According to r2SCAN+rVV10 with HSE06 band edges, fluorite ThO2(111)/hexagonal MoTe2(0001) has a VBO (ThO2 relative to MoTe2) of -1.72 eV and a CBO (ThO2 relative to MoTe2) of 3.11 eV.

At the r2SCAN+rVV10 with HSE06 band edges level, tetragonal SrHCl(001)/rhombohedral RbErS2(0001) (remark: 4f levels left out) shows a VBO (SrHCl relative to RbErS2) of -4.58 eV and a CBO (SrHCl relative to RbErS2) of -2.70 eV.